tetragonal CrTiO4 (space group I4_1/amd, No. 141) by r²SCAN+U → magnetic moment 2.00 μB/formula unit
cubic Rh2CrSn (space group Fm-3m, No. 225) by DFT-r2SCAN → magnetic moment 4.10 μB/formula unit
Rb2PaI2Br4 (space group I4/mmm) by r²SCAN+rVV10 → magnetic moment 0.00 μB/formula unit
monoclinic CeAsO3 (space group P2_1/c, No. 14) by r²SCAN+rVV10 (remark: the magnetic order is undecided) → magnetic moment 1.0 μB/formula unit
Zr2Ge3 (space group Immm) by DFT-r2SCAN → magnetic moment 0.00 μB/formula unit
monoclinic BiGaO3 (space group Pc, No. 7) by HSE06+D3 → magnetic moment 0.00 μB/formula unit
rorisite (calcium chlorofluoride) by r²SCANh → magnetic moment 0.00 μB/formula unit
triclinic MnCr2V3O6(OH)6 (space group P1, No. 1) by r²SCAN+U+rVV10 (remark: the magnetic order is undecided) → magnetic moment 2.00 μB/formula unit
orthorhombic KFeO2 (potassium monoferrite) (space group Pbca, No. 61) by vdW-DF2 (remark: in its own antiferromagnetic order) → magnetic moment 0.00 μB/formula unit
tetragonal NbCo4Mo5 (space group P4/mmm, No. 123) by DFT-r2SCAN (remark: another spin order may be lower) → magnetic moment 8.94 μB/formula unit
orthorhombic yttrium orthochromite by BLYP (remark: not the ground state) → magnetic moment 3.0 μB/formula unit
zirconium sulfocarbide MAX phase (space group P6_3/mmc, No. 194) by DFT-r2SCAN → magnetic moment 0.00 μB/formula unit
tetragonal Pt3Ga (space group P4/mbm, No. 127) by DFT-r2SCAN → magnetic moment 0.00 μB/formula unit
trigonal NaCo2N2 (space group P-3m1, No. 164) by DFT-r2SCAN → magnetic moment 0.00 μB/formula unit
monoclinic LaInSb2 (space group P2_1/m, No. 11) by r²SCAN+rVV10 → magnetic moment 0.00 μB/formula unit
orthorhombic AgScSe2 (space group P2_12_12_1, No. 19) by DFT-r2SCAN → magnetic moment 0.00 μB/formula unit
TaRu7 (space group P-6m2) by DFT-r2SCAN → magnetic moment 0.00 μB/formula unit
tetragonal Gd2CuO4 (gadolinium copper oxide) (space group I4/mmm, No. 139) by WC (remark: other calculations of this phase find no net moment) → magnetic moment 13.99 μB/formula unit
MgTe (space group R-3) by r²SCAN+rVV10 → magnetic moment 0.00 μB/formula unit
cubic FeGa (space group Pm-3m, No. 221) by SCAN → magnetic moment 2.28 μB/formula unit
triclinic Tl2Mn(H2P2O7)2·2H2O (space group P-1, No. 2) by r²SCAN+U (remark: the magnetic order is undecided) → magnetic moment 5.00 μB/formula unit
rhombohedral NaDySSe (space group R3m, No. 160) by DFT-r2SCAN (remark: another spin order may be lower) → magnetic moment 5.00 μB/formula unit
monoclinic MnPdPt2O6 (space group P2/m, No. 10) by r²SCAN+U → magnetic moment 0.00 μB/formula unit
hexagonal Cr5Ge3C (space group P6_3/mcm, No. 193) by DFT-PBEsol → magnetic moment 3.27 μB/formula unit